Computed values

Compound, Symmetry, System, Functional, Remark, Energy of formation [eV/atom], measured
orthorhombic ordered Ta0.5Nb0.5B, "Amm2, No. 38", -, r²SCAN, -, -0.9, -
monoclinic CsAgCo2Cl6, "C2/c, No. 15", -, r2SCAN+U+rVV10, -, -1.2, -
LaPt, Cmcm, -, MS2, -, -1.1, "formation enthalpy = -1.03 eV/atom (298 K, high temperature calorimetry)"
trigonal YSc3C2S2, "P3m1, No. 156", -, HSE06, doubtful: it includes the strain energy of another functional's geometry, -1.5, -
monoclinic LaZnAl, "C2/m, No. 12", -, PBEsol, -, -0.4, -
Sc3MgC, P63/mmc, -, r²SCAN, -, -0.3, -
monoclinic ZnTaVO6, "Cm, No. 8", -, MS2, doubtful: it includes the strain energy of another functional's geometry, -2.2, -
Hf2ZnC, R3m, -, r²SCAN, -, -0.6, -
Cs2TlPu3O12, C2/m, -, r²SCAN, -, -2.3, -
orthorhombic Ti3NiPt2Ga2Al, "Amm2, No. 38", -, r²SCAN, -, -0.8, -
monoclinic BaCa5O6, "C2/m, No. 12", -, r²SCAN, -, -3.1, -
Mg2Al2MnS6, C2/m, -, PET-OMat-S (machine-learned potential), -, -1.1, -
orthorhombic SrCaAgF5, "Pna21, No. 33", -, r²SCAN, -, -3.4, -
rhombohedral BaCuZn2, "R-3m, No. 166", -, PBEsol, -, -0.1, -
tetragonal InY2Ag, "P4/mmm, No. 123", -, LDA, -, -0.5, -
hexagonal Ti3Ir2Ge3, "P-62m, No. 189", -, PET-OMAD-S (machine-learned potential), -, -0.7, -
monoclinic SbTe2, "C2/m, No. 12", spin polarisation off, r2SCAN+rVV10, -, -0.1, -
orthorhombic KCuThSe3, "Cmcm, No. 63", -, r2SCAN+rVV10, -, -1.5, -
orthorhombic W3B4, "Immm, No. 71", -, RPA@r2SCAN, -, -0.2, -
HfTaInAl, P4mm, -, MS2, -, -0.2, -
monoclinic TeS2, "P2/c, No. 13", -, r2SCAN+D4, -, 0.1, -
Y5Nb2O12, C2/m, -, r²SCAN, -, -3.6, -
Ti5Co4Zn, P4/mmm, -, r²SCAN, -, -0.4, -
rhombohedral Ag2Zn4Al, "R-3m, No. 166", -, r²SCAN, -, 0.1, -